{"formula": "CaNi4In6", "sg": "I-42m, No. 121", "xc": "r2SCAN meta-GGA", "volume of the unit cell [Å³]": 422.6, "number of atoms in the cell": 22}
{"formula": "PbMg15Ta8N24", "sg": "P1, No. 1", "xc": "r2SCANh", "cell volume V [Å³]": 645.6, "number of atoms in the cell": 48}
{"formula": "CaMg3Ti4O12", "sg": "Pm, No. 6", "xc": "r2SCAN meta-GGA", "unit-cell volume (20 atoms) [Å³]": 204.8}
{"formula": "Cd2Al2O5", "sg": "Ima2, No. 46", "xc": "SevenNet-l3i5 (machine-learned potential)", "unit cell volume [Å³]": 413.8, "number of formula units Z": 4}
{"formula": "InSiTe3", "sg": "C2/m", "xc": "HSE06+D3", "conventional cell volume (Z = 4) [Å³]": 638.0, "volume per atom [Å³]": 31.90}
{"formula": "InGa3Al2P2As4", "sg": "P1, No. 1", "xc": "DFT-LDA", "conventional cell volume [Å³]": 266.3, "number of formula units Z": 1, "volume per atom [Å³]": 22.19}
{"formula": "Au2B", "sg": "P63/mmc, No. 194", "xc": "r2SCAN meta-GGA", "conventional cell volume (Z = 2) [Å³]": 86.84}
{"formula": "Zn4SnSb", "sg": "P4/mmm, No. 123", "xc": "vdW-DF2", "unit cell volume (6 atoms) [Å³]": 156.6}
{"formula": "D1a WNi4", "xc": "DFT-LDA", "cell volume V (10 atoms) [Å³]": 109.7}
{"formula": "In2NiSn", "sg": "Fm-3m, No. 225", "xc": "DFT (PBE)", "cell volume (Z = 4) [Å³]": 351.0, "volume per atom [Å³]": 21.94}
{"formula": "Al5InSb6", "sg": "P31m, No. 157", "xc": "DFT (PBEsol)", "unit cell volume [Å³]": 361.3, "number of atoms in the cell": 12}
{"formula": "InSbSe3", "sg": "P21/m, No. 11", "xc": "HSE06+D3(BJ)", "unit cell volume (Z = 2) [Å³]": 250.5}
{"formula": "h-MgO", "sg": "P63/mmc", "xc": "PET-MAD-S 1.6+D3(BJ) (machine-learned potential)", "volume of the unit cell (4 atoms) [Å³]": 43.43, "volume per atom [Å³]": 10.86}
{"formula": "PbSiGe2", "sg": "I-42d, No. 122", "xc": "r2SCAN meta-GGA", "unit cell volume (Z = 4) [Å³]": 412.7}
{"formula": "ScIrRh2", "sg": "P4/mmm, No. 123", "xc": "DFT-LDA", "unit cell volume (Z = 1) [Å³]": 57.10}
{"formula": "La2Ta2O5Se2", "sg": "I4/mmm, No. 139", "xc": "r2SCAN meta-GGA", "unit cell volume [Å³]": 390.4, "number of formula units Z": 2, "volume per atom [Å³]": 17.74}
{"formula": "CsKAs2F8", "sg": "C2", "xc": "r2SCAN meta-GGA", "unit-cell volume [Å³]": 450.2, "number of formula units Z": 2, "volume per atom [Å³]": 18.76}
{"formula": "Sn3Si4Ge", "sg": "Cm", "xc": "SCAN", "unit cell volume [Å³]": 407.7, "number of atoms in the cell": 16}
{"formula": "Sc6C", "sg": "P-31m, No. 162", "xc": "PET-OMAD-S (machine-learned potential)", "unit-cell volume (Z = 1) [Å³]": 150.3}
{"formula": "ZrCdZn2", "sg": "F-43m, No. 216", "xc": "PET-OMAD-S (machine-learned potential)", "unit cell volume (Z = 4) [Å³]": 277.9}
{"formula": "YAu3B2", "sg": "P6/mmm, No. 191", "xc": "DFT (PBEsol)", "cell volume V (Z = 1) [Å³]": 90.76, "volume per atom [Å³]": 15.13}
{"formula": "Mg2Sc2Au", "sg": "I4/mmm, No. 139", "xc": "r2SCAN meta-GGA", "unit-cell volume (10 atoms) [Å³]": 217.1}
{"formula": "Li", "sg": "Im-3m", "xc": "WC", "volume of the unit cell [Å³]": 41.40, "number of atoms in the cell": 2}
{"formula": "ZnSn5", "sg": "Cmmm", "xc": "BEEF-vdW", "unit cell volume [Å³]": 324.6, "number of atoms in the cell": 12}